{"formula": "FeCoB₂", "sg": "Pmmn, orthorhombic", "xc": "r2SCAN, quasi-harmonic to first order, at constant pressure, with the electrons' part, if any", "heat capacity at constant pressure at 300 K by r2SCAN [J/(mol K)]": 74.0}
{"formula": "La₃Al₉Ge₂", "sg": "Immm, orthorhombic", "xc": "DFT (r2SCAN)", "energy above hull [meV/atom]": 109, "cohesive energy [eV/atom]": 4.08, "states at Fermi level [per eV per atom]": 0.38, "unenhanced Sommerfeld coefficient [mJ/(mol K²)]": 12.6, "density [g/cm³]": 4.52}
{"formula": "MgMnInO₄", "sg": "P4₁22, tetragonal", "xc": "r2SCAN+U", "isochoric heat capacity (50 K) [J/(mol K)]": 14.0, "isochoric heat capacity (100 K) [J/(mol K)]": 46.2, "isochoric heat capacity (200 K) [J/(mol K)]": 104.3, "isochoric heat capacity (298 K) [J/(mol K)]": 134.4, "isochoric heat capacity (600 K) [J/(mol K)]": 162.4, "isochoric heat capacity (1000 K) [J/(mol K)]": 170.1}
{"formula": "FeGaRuO₆", "sg": "P-31c, trigonal", "xc": "r2SCAN+U", "vibrational entropy (50 K) [J/(mol K)]": 6.3, "vibrational entropy (100 K) [J/(mol K)]": 31.5, "vibrational entropy (200 K) [J/(mol K)]": 96.3, "vibrational entropy (298 K) [J/(mol K)]": 156.6, "vibrational entropy (600 K) [J/(mol K)]": 290.7, "vibrational entropy (1000 K) [J/(mol K)]": 399.6}